First-principles data

MoReB (space group Fmmm) was studied in phonons alone in PBEsol, at 300 K, where its electron mean free path at 300 K equals 4.1 nm. BaAu (space group Pnma) was studied in phonons alone in PBEsol, at 300 K, where its electron mean free path at 300 K equals 6.3 nm. Li2NiH4 (space group P4/mmm) was studied in phonons alone in PBEsol, at 300 K, where its electron mean free path at 300 K equals 44.8 nm. Within phonons alone in PBEsol, at 300 K, Mg3N (space group P63/mmc) is found to have an electron mean free path at 300 K of 11.9 nm. Within phonons alone in PBEsol, at 300 K, TiNbCu2Ga4 (space group I4/mmm) is found to have an electron mean free path at 300 K of 12.7 nm. Sc2AsTe (space group P63/mmc) was studied in phonons alone in PBEsol, at 300 K, where its electron mean free path at 300 K equals 7.8 nm. ZrNbGe2Sb2 (space group P4mm) was studied in phonons alone in PBEsol, at 300 K, where its electron mean free path at 300 K equals 11.4 nm. Within phonons alone in PBEsol, at 300 K, L12 MgAg3 (space group Pm-3m) is found to have an electron mean free path at 300 K of 29.2 nm. Within phonons alone in PBEsol, at 300 K, PtCd (space group P4/mmm) is found to have an electron mean free path at 300 K of 32.5 nm. Within phonons alone in PBEsol, at 300 K, Ta3Se2 (space group I4/mmm) is found to have an electron mean free path at 300 K of 6.9 nm. B1 thorium monoarsenide was studied in phonons alone in r2SCAN, at 300 K, where its electron mean free path at 300 K equals 7.3 nm. Within phonons alone in PBEsol, at 300 K, SrGa2Al2 (space group I4/mmm) is found to have an electron mean free path at 300 K of 10.2 nm. Ti2TaB4 (space group Pmm2) was studied in phonons alone in PBEsol, at 300 K, where its electron mean free path at 300 K equals 18.4 nm. Li2MgZn (space group F-43m) was studied in phonons alone in PBEsol, at 300 K, where its electron mean free path at 300 K equals 10.8 nm. Within phonons alone in PBEsol, at 300 K, YbRh2Ge2 (space group I4/mmm) is found to have an electron mean free path at 300 K of 12.6 nm. B1 scandium monosulfide was studied in phonons alone in PBEsol, at 300 K, where its electron mean free path at 300 K equals 3.4 nm. Within phonons alone in r2SCAN, at 300 K, MoSi2-type Zr2Pd (space group I4/mmm) is found to have an electron mean free path at 300 K of 7.5 nm. Within phonons alone in PBEsol, at 300 K, La3GaCl3 (space group Pm-3m) is found to have an electron mean free path at 300 K of 16.3 nm. HfSbTe (space group Immm) was studied in phonons alone in r2SCAN, at 300 K, where its electron mean free path at 300 K equals 16.6 nm. Zr2Cu (space group I4/mmm) was studied in phonons alone in r2SCAN, at 300 K, where its electron mean free path at 300 K equals 5.7 nm. thorium monotelluride (space group P63/mmc) was studied in phonons alone in PBEsol, at 300 K, where its electron mean free path at 300 K equals 10.4 nm. Within phonons alone in PBEsol, at 300 K, Ti5N4S (space group R-3m) is found to have an electron mean free path at 300 K of 2.3 nm. SrGaN (space group P4/nmm) was studied in phonons alone in PBEsol, at 300 K, where its electron mean free path at 300 K equals 10.5 nm. Within phonons alone in PBEsol, at 300 K, D1a WNi4 is found to have an electron mean free path at 300 K of 5.1 nm. PdIn (space group Pm-3m) was studied in phonons alone in PBEsol, at 300 K, where its electron mean free path at 300 K equals 8.2 nm. anti-CdI2-type dititanium oxide (space group P-3m1) was studied in phonons alone in PBEsol, at 300 K, where its electron mean free path at 300 K equals 7.1 nm. Hf2Ni (space group I4/mcm) was studied in phonons alone in PBEsol, at 300 K, where its electron mean free path at 300 K equals 2.1 nm. BaZnSi (space group P63/mmc) was studied in phonons alone in PBEsol, at 300 K, where its electron mean free path at 300 K equals 6.5 nm. Within phonons alone in PBEsol, at 300 K, BaCd2Zn2 (space group I4/mmm) is found to have an electron mean free path at 300 K of 4.7 nm. Within phonons alone in PBEsol, at 300 K, Li2Zn2Ge (space group I41/amd) is found to have an electron mean free path at 300 K of 6.4 nm. LaYCF (space group P-3m1) was studied in phonons alone in r2SCAN, at 300 K, where its electron mean free path at 300 K equals 2.8 nm. Within phonons alone in PBEsol, at 300 K, TiRuB (space group P-62m) is found to have an electron mean free path at 300 K of 4.7 nm.